- Mg13Ga16 in I-43m: r2SCAN unscreened plasma energy of free electrons 3.93 eV, lowest plasmon 13.14 eV, plasmonic quality −ε1/ε2 at 633 nm 1.1, sunlight absorbed by an opaque piece 19 %, daylight through a 10 nm film 9 %, mean interband ε2 from 800 to 2500 nm 110
- ScZr2 in No. 63: r2SCAN unscreened plasma energy of free electrons 3.10 eV, lowest plasmon 8.96 eV, plasmonic quality −ε1/ε2 at 633 nm 0.04, sunlight absorbed by an opaque piece 40 %, daylight through a 10 nm film 18 %, width of hyperbolic range 0.00 eV
- Y2Al2Sn in No. 65: r2SCAN unscreened plasma energy of free electrons 3.93 eV, least unscreened plasma energy over polarisations 2.94 eV, lowest plasmon 14.48 eV, plasmonic quality −ε1/ε2 at 633 nm 0.09, sunlight absorbed by an opaque piece 43 %, daylight through a 10 nm film 20 %
- Co3PtN in No. 221: r2SCAN unscreened plasma energy of free electrons 3.52 eV, lowest plasmon 20.05 eV, sunlight absorbed by an opaque piece 43 %, daylight through a 10 nm film 18 %, mean interband ε2 from 800 to 2500 nm 32
- Hf3TiIr12 in No. 123: r2SCAN unscreened plasma energy of free electrons 5.55 eV, least unscreened plasma energy over polarisations 5.10 eV, lowest plasmon 14.01 eV, sunlight absorbed by an opaque piece 40 %, daylight through a 10 nm film 18 %, width of hyperbolic range 0.00 eV
- Ti5TaRh4 in No. 123: r2SCAN unscreened plasma energy of free electrons 4.48 eV, least unscreened plasma energy over polarisations 2.01 eV, lowest plasmon 11.96 eV, sunlight absorbed by an opaque piece 40 %, daylight through a 10 nm film 28 %, width of hyperbolic range 0.00 eV
- YSc5As6 in No. 12: r2SCAN unscreened plasma energy of free electrons 2.45 eV, lowest plasmon 17.05 eV, sunlight absorbed by an opaque piece 58 %, daylight through a 10 nm film 32 %, width of hyperbolic range 0.00 eV, mean interband ε2 from 800 to 2500 nm 7.5
- Sc2Pt2In in No. 127: r2SCAN unscreened plasma energy of free electrons 4.13 eV, least unscreened plasma energy over polarisations 3.71 eV, lowest plasmon 12.46 eV, plasmonic quality −ε1/ε2 at 633 nm 0.52, sunlight absorbed by an opaque piece 37 %, daylight through a 10 nm film 32 %
- CaCu3Ir4O12 in No. 204: r2SCAN unscreened plasma energy of free electrons 1.69 eV, sunlight absorbed by an opaque piece 68 %, daylight through a 10 nm film 59 %, mean interband ε2 from 800 to 2500 nm 11
- Sr2Pd3As3 in Immm: r2SCAN unscreened plasma energy of free electrons 3.31 eV, least unscreened plasma energy over polarisations 2.59 eV, lowest plasmon 13.71 eV, sunlight absorbed by an opaque piece 53 %, daylight through a 10 nm film 41 %, width of hyperbolic range 0.00 eV
- Sc3Ir4Zn in R-3m: r2SCAN unscreened plasma energy of free electrons 5.73 eV, least unscreened plasma energy over polarisations 5.66 eV, lowest plasmon 12.98 eV, plasmonic quality −ε1/ε2 at 633 nm 0.32, sunlight absorbed by an opaque piece 40 %, daylight through a 10 nm film 32 %
- CrGaAl in No. 131: r2SCAN unscreened plasma energy of free electrons 2.79 eV, least unscreened plasma energy over polarisations 2.15 eV, lowest plasmon 15.49 eV, sunlight absorbed by an opaque piece 54 %, daylight through a 10 nm film 18 %, width of hyperbolic range 0.00 eV
- Mg4Rh2CuAu in R-3m: r2SCAN unscreened plasma energy of free electrons 5.98 eV, least unscreened plasma energy over polarisations 5.83 eV, lowest plasmon 11.41 eV, plasmonic quality −ε1/ε2 at 633 nm 0.78, sunlight absorbed by an opaque piece 31 %, daylight through a 10 nm film 37 %
- LaMgAg2 in No. 225: r2SCAN unscreened plasma energy of free electrons 4.79 eV, lowest plasmon 10.81 eV, plasmonic quality −ε1/ε2 at 633 nm 0.55, sunlight absorbed by an opaque piece 39 %, daylight through a 10 nm film 37 %, mean interband ε2 from 800 to 2500 nm 24
- Ca3PtGa3Sn2 in No. 189: r2SCAN unscreened plasma energy of free electrons 3.46 eV, least unscreened plasma energy over polarisations 3.12 eV, lowest plasmon 13.32 eV, plasmonic quality −ε1/ε2 at 633 nm 0.02, sunlight absorbed by an opaque piece 43 %, daylight through a 10 nm film 19 %
- Mg4NiCu in No. 180: r2SCAN unscreened plasma energy of free electrons 4.29 eV, least unscreened plasma energy over polarisations 4.04 eV, lowest plasmon 11.15 eV, plasmonic quality −ε1/ε2 at 633 nm 0.90, sunlight absorbed by an opaque piece 25 %, daylight through a 10 nm film 21 %
- AgSn2Sb2 in No. 12: r²SCAN+rVV10 unscreened plasma energy of free electrons 4.84 eV, least unscreened plasma energy over polarisations 4.34 eV, lowest plasmon 13.81 eV, sunlight absorbed by an opaque piece 38 %, daylight through a 10 nm film 10 %, width of hyperbolic range 0.00 eV
- Sr2GaSi2 in No. 12: r2SCAN unscreened plasma energy of free electrons 2.36 eV, least unscreened plasma energy over polarisations 1.57 eV, lowest plasmon 12.58 eV, sunlight absorbed by an opaque piece 56 %, daylight through a 10 nm film 34 %, width of hyperbolic range 0.00 eV
- Zr5CuZn4 in P4/mmm: r2SCAN unscreened plasma energy of free electrons 2.54 eV, least unscreened plasma energy over polarisations 2.10 eV, lowest plasmon 15.09 eV, sunlight absorbed by an opaque piece 45 %, daylight through a 10 nm film 20 %, width of hyperbolic range 0.00 eV
- SrLaZn4 in Pmmm: r2SCAN unscreened plasma energy of free electrons 4.25 eV, least unscreened plasma energy over polarisations 3.91 eV, lowest plasmon 11.40 eV, plasmonic quality −ε1/ε2 at 633 nm 1.0, sunlight absorbed by an opaque piece 31 %, daylight through a 10 nm film 41 %
- BaAg2SnGe in No. 129: r2SCAN unscreened plasma energy of free electrons 4.99 eV, least unscreened plasma energy over polarisations 4.09 eV, lowest plasmon 11.26 eV, plasmonic quality −ε1/ε2 at 633 nm 0.47, sunlight absorbed by an opaque piece 40 %, daylight through a 10 nm film 48 %
- ScPd8Te2 in No. 71: r2SCAN unscreened plasma energy of free electrons 3.14 eV, least unscreened plasma energy over polarisations 2.68 eV, lowest plasmon 11.27 eV, sunlight absorbed by an opaque piece 45 %, daylight through a 10 nm film 24 %, width of hyperbolic range 0.00 eV
- SrCoPdAl5 in Imm2: r2SCAN unscreened plasma energy of free electrons 4.41 eV, least unscreened plasma energy over polarisations 3.62 eV, lowest plasmon 14.50 eV, sunlight absorbed by an opaque piece 40 %, daylight through a 10 nm film 28 %, width of hyperbolic range 0.00 eV
- Hf3TiPt2N in No. 71: r2SCAN unscreened plasma energy of free electrons 2.83 eV, least unscreened plasma energy over polarisations 1.49 eV, lowest plasmon 13.69 eV, sunlight absorbed by an opaque piece 47 %, daylight through a 10 nm film 25 %, width of hyperbolic range 0.10 eV